Calculations on Ge$_3$Ga$_3$Sb$_3$Se$_2$S (space group P31m, #157) with rVV10 yield a unit-cell volume (12 atoms) of 331.9 Å³. With DFT-LDA, we obtain for HfZrSi$_2$ (space group Amm2, #38) a unit-cell volume of 132.8 Å³ and a number of formula units Z of 2. Calculations on In$_4$SbAs$_2$P (space group P$\bar{4}$2m, #111) with DFT (PBE) yield a unit-cell volume of 243.5 Å³ and a number of formula units Z of 1. With optB88-vdW, we obtain for YSc2InN4 (space group I-4m2) a unit-cell volume (Z = 2) of 204.5 Å³. With DFT (r2SCAN), we obtain for AgInSb (space group P4/nmm, #129) a unit-cell volume of 152.3 Å³, a number of formula units Z of 2 and a volume per atom of 25.38 Å³. Calculations on Pr$_4$Be$_3$Si$_3$B$_6$ (space group Amm2, #38) with DFT (PBE) yield a unit-cell volume (32 atoms) of 491.5 Å³ and a volume per atom of 15.36 Å³. With DFT (PBE), we obtain for MnCo$_3$ (space group C2/m, #12) a unit-cell volume (8 atoms) of 87.51 Å³. Calculations on LiBC (space group P$\bar{6}$m2, #187) with PBEsol+D3(BJ) yield a unit-cell volume (Z = 1) of 22.12 Å³. Calculations on Ru$_2$NiAl$_3$ (space group P4/mmm, #123) with r²SCAN+rVV10 yield a unit-cell volume (Z = 1) of 76.43 Å³. Calculations on SrSnF6 (space group R-3) with SevenNet-l3i5 (machine-learned potential) yield a unit-cell volume (hexagonal axes) of 484.5 Å³ and a number of formula units Z of 3. Calculations on Au$_2$GaSe$_3$ (space group Cc, #9) with MACE-MPA-0 (machine-learned potential) yield a unit-cell volume of 625.2 Å³ and a number of formula units Z of 4. With MACE-MPA-0 (machine-learned potential), we obtain for Pd$_2$AuAg$_2$In$_2$ (space group C2/m, #12) a unit-cell volume (Z = 2) of 257.2 Å³. With r²SCAN+rVV10, we obtain for Rb$_4$P$_2$Se$_9$ (space group C2/c, #15) a unit-cell volume of 1918 Å³ and a number of formula units Z of 4. With DFT (PBEsol), we obtain for Hf$_2$ZnN (space group P6$_3$/mmc, #194) a unit-cell volume (8 atoms) of 122.1 Å³. With MS0, we obtain for MoP$_2$ (space group C2/m, #12) a unit-cell volume (12 atoms) of 174.5 Å³. Calculations on CuInSn (space group Cm, #8) with PET-OMat-S (machine-learned potential) yield a unit-cell volume (18 atoms) of 399.0 Å³. Calculations on Na$_4$Y$_2$ScInSe$_8$ (space group C2/m, #12) with DFT (r2SCAN) yield a unit-cell volume (32 atoms) of 786.1 Å³. With HSE06+D3, we obtain for Ga$_3$Se$_2$S (space group P3m1, #156) a unit-cell volume (12 atoms) of 289.6 Å³. With DFT (r2SCAN), we obtain for Ru$_7$Co (space group Fm$\bar{3}$m, #225) a unit-cell volume (Z = 4) of 421.3 Å³ and a volume per atom of 13.17 Å³. With DFT (r2SCAN), we obtain for InNb$_3$O$_6$ (space group P6$_3$22, #182) a unit-cell volume (Z = 2) of 248.0 Å³. With DFT (PBE), we obtain for zinc-blende ZnS a unit-cell volume (8 atoms) of 164.4 Å³. Calculations on Cs$_3$AuO (space group Pm$\bar{3}$m, #221) with r²SCAN+rVV10 yield a unit-cell volume (Z = 1) of 186.2 Å³. Calculations on Sc$_2$Ru$_3$Sn (space group C2/m, #12) with DFT (PBEsol) yield a unit-cell volume of 190.8 Å³ and a number of atoms in the cell of 12. With r²SCAN-L, we obtain for BAl$_2$P$_2$As (space group P3m1, #156) a unit-cell volume (12 atoms) of 218.8 Å³.